First-principles data

Ga2(SeO4)3 (gallium selenate) (R-3)
functional: DFT (r2SCAN)
highest lattice vibrational frequency: 1009 cm⁻¹
highest long-wavelength LO phonon frequency ωLO: 1009 cm⁻¹
⟨ωph⟩: 416 cm⁻¹
ΘD from the first moment of the phonon DOS: 797 K
largest phonon DOS gap: 317 cm⁻¹
zero-point energy (ZPE): 77.3 meV/atom

PbSn2Br6 (R-3m)
functional: r2SCAN+rVV10
heat of formation: -0.86 eV/atom

LaCuTe2 (Pnma)
functional: hybrid DFT (HSE06)
theoretical band-gap energy: 1.46 eV

In3Ga2Sb5 (I-4m2)
functional: r2SCAN+SOC
remark: doubtful: it includes the strain energy of another functional's geometry
heat of formation: -0.22 eV/atom

Sc2Tl (P63/mmc)
functional: DFT (r2SCAN)
electric field gradient Vzz at Tl: 7.32 ×10²¹ V/m²
EFG asymmetry (Tl): 0.23

HfS2(0001) (P-3m1)/Ba3As2O8(0001) (R-3m) stack
functional: r2SCAN+rVV10
work of separation W_sep: 0.26 J/m2
smallest cross-interface atomic separation: 3.32 Å
dipole-induced potential shift at the interface: 0.41 eV

Zn3(PO4)2·8H2O (C2/m)
functional: r2SCAN+rVV10 shifted to the HSE06 gap
photon energy hν at the 1 per micron onset of direct absorption: 7.30 eV
theoretical absorption onset relative to the band gap: 1.11 eV
photon energy hν at the 10 per micron onset of direct absorption: 8.28 eV
direct contribution to the absorption coefficient at 589 nm: 0.00 per μm
ideal PCE at 0.5 μm absorber thickness (direct transitions only): 0.0 %

CaAgIn (Imm2)
functional: DFT (r2SCAN)
electric field gradient Vzz at Ag: 8.60 ×10²¹ V/m²
EFG asymmetry (Ag): 0.31
electric field gradient Vzz at In: 3.45 ×10²¹ V/m²
EFG asymmetry (In): 0.69
magnitude of the In quadrupole coupling constant: 64.3 MHz
maximum indium nuclear quadrupole resonance (NQR) frequency: 10.3 MHz